Simulation summary

Compound; Symmetry; Method; Volume of the unit cell (3 atoms) [Å³]
HfSSe; P3m1; rev-vdW-DF2; 69.46